Computed values

According to r²SCAN, forsterite (Mg2SiO4) in Pnma has a conventional cell volume of 289.2 Å³ and a number of formula units Z of 4. At the GGA-PBE level, cubic CuLi2Sn in Fm-3m shows a unit cell volume of 252.6 Å³ and a number of atoms in the cell of 16. At the BEEF-vdW level, cubic Nb2MoAu in Fm-3m shows a volume of the unit cell of 282.1 Å³ and a number of formula units Z of 4. At the r2SCAN+D4 level, rhombohedral (C3N3Cl3)(Cl2)3 in R3 shows a unit-cell volume (hexagonal axes) of 1148 Å³, a number of formula units Z of 3 and a volume per atom of 25.50 Å³. At the BEEF-vdW level, orthorhombic CaLuCuS3 in Cmcm shows a volume of the unit cell (24 atoms) of 491.9 Å³. At the r2SCAN+D4 level, orthorhombic KCuO in Cmcm shows a unit cell volume (Z = 4) of 251.7 Å³. At the MACE-MPA-0 (machine-learned potential) level, HfGeO4 in Cmmm shows a cell volume V (12 atoms) of 134.3 Å³ and a volume per atom of 11.20 Å³. At the r²SCAN level, CrNiIr in Imm2 shows a volume of the conventional unit cell of 74.88 Å³ and a number of formula units Z of 2. At the WC level, Pb3ZnSTe3 in Amm2 shows a conventional cell volume (16 atoms) of 491.2 Å³. At the SevenNet-0+D3(BJ) (machine-learned potential) level, tetragonal TaN in I41md shows a volume of the unit cell of 86.01 Å³ and a number of atoms in the cell of 8. At the GGA-PBEsol level, orthorhombic Mo2GaB2 in Pmmn shows a unit cell volume (Z = 2) of 109.4 Å³. At the optB86b-vdW level, tetragonal MgZr2Sn in P4/mmm shows a unit-cell volume (Z = 1) of 85.75 Å³ and a volume per atom of 21.44 Å³. According to r²SCAN, TaBe8Sn3Si4As16 in I-4 has a cell volume V (Z = 2) of 1313 Å³. At the r²SCAN level, tetragonal HgZnS2 in I-42d shows a cell volume (16 atoms) of 360.7 Å³. At the GGA-PBEsol level, monoclinic Cu2HgIn2Se4S in Cm shows a cell volume of 484.4 Å³ and a number of formula units Z of 2. At the HSE level, orthorhombic MgHgZn2Te4 in Aem2 shows a unit cell volume (32 atoms) of 1012 Å³. According to PET-OMat-S (machine-learned potential), trigonal VTa3Nb2C3 in P3m1 has a unit cell volume of 122.3 Å³, a number of atoms in the cell of 9 and a volume per atom of 13.59 Å³. According to PET-MAD-S 1.6 (machine-learned potential), β-Ga2Se3 in Cc has a unit cell volume of 507.3 Å³, a number of atoms in the cell of 20 and a volume per atom of 25.36 Å³. According to GGA-PBEsol, rhombohedral Sn4SO7 in R3 has a cell volume V (hexagonal axes) of 436.2 Å³ and a number of atoms in the cell of 36. According to PET-OMAD-S (machine-learned potential), monoclinic BaCaAu2As2 in C2/m has a volume of the unit cell (12 atoms) of 288.6 Å³ and a volume per atom of 24.05 Å³. At the MACE-MPA-0 (machine-learned potential) level, Ca3Sc2HfAs6 in C2/m shows a unit cell volume of 558.4 Å³ and a number of atoms in the cell of 24. According to r²SCAN, Ti6RhGa5 in Immm has a conventional cell volume of 368.9 Å³, a number of atoms in the cell of 24 and a volume per atom of 15.37 Å³. At the r²SCAN level, rhombohedral LaMgPd4Sn2 in R-3m shows a cell volume V (hexagonal axes) of 471.6 Å³ and a number of atoms in the cell of 24. At the GGA-PBE level, cubic spinel ZnIn2O4 shows a volume of the conventional unit cell of 742.3 Å³ and a number of formula units Z of 8. At the r2SCAN+rVV10 level, orthorhombic Bi2IrO7 in Cmmm shows a unit cell volume (20 atoms) of 291.0 Å³. At the GGA-PBE level, CuAl2-type CuIn2 shows a unit cell volume of 245.5 Å³, a number of formula units Z of 4 and a volume per atom of 20.46 Å³. At the GGA-PBEsol level, monoclinic Nb2Ta2CN3 in Pm shows a unit cell volume (Z = 1) of 86.21 Å³. At the PET-OMAD-S (machine-learned potential) level, trigonal Ag9Au5 in P3m1 shows a volume of the unit cell of 234.3 Å³, a number of atoms in the cell of 14 and a volume per atom of 16.74 Å³. At the SCAN+rVV10 level, monoclinic Ba3Ag2Sb4 in C2/m shows a cell volume of 588.3 Å³, a number of formula units Z of 2 and a volume per atom of 32.68 Å³. According to r²SCAN, tetragonal Sc3ZnAl2 in P4/mmm has a volume of the conventional unit cell (6 atoms) of 113.8 Å³. At the vdW-DF-C09 level, tetragonal Bi2Pd shows a conventional cell volume of 147.6 Å³, a number of formula units Z of 2 and a volume per atom of 24.60 Å³. At the r²SCAN level, triclinic PtAu2O5 in P-1 shows a unit cell volume of 493.4 Å³ and a number of formula units Z of 4.